## monoclinic Gd<sub>2</sub>Si<sub>2</sub>O<sub>7</sub> (C2/m), neutral Gd vacancy (V<sub>Gd</sub>), 33-atom cell
DD-PBE0 results
remark: doubtful
calculated widest gap near the Fermi level: 5.527 eV
calculated gap between filled and empty levels: 0.897 eV
net spin moment of the cell: 32 μB
largest spin moment on one atom: 6.919 μB

## rhombohedral MgZrS<sub>3</sub>O<sub>12</sub> (R3c), negative charge carriers (e⁻)
r²SCAN + spin-orbit coupling results
remark: The electrons are so heavy that they may hop rather than move in bands, which the calculation assumes
Seebeck coefficient at 300 K (doping 1e+18 per cm³): -717 μV/K
Seebeck coefficient at 300 K (doping 1e+19 per cm³): -518 μV/K
Seebeck coefficient at 300 K (doping 1e+20 per cm³): -319 μV/K
Seebeck coefficient at 300 K (doping 1e+21 per cm³): -115 μV/K

## orthorhombic Sr<sub>5</sub>GeSb<sub>2</sub> (Pnma)
r²SCAN+rVV10 results
energy above hull: 0.0 meV/atom
cohesive energy: 3.49 eV/atom
density: 4.41 g/cm³
formation energy with spin-orbit coupling: -1.064 eV/atom

## orthorhombic TaCaO<sub>2</sub>N (Pmc2<sub>1</sub>), (110) face, outermost layer O, subsurface Ta, O and Ca<sub>2</sub>ON
r2SCAN meta-GGA results
surface energy: 1.66 J/m2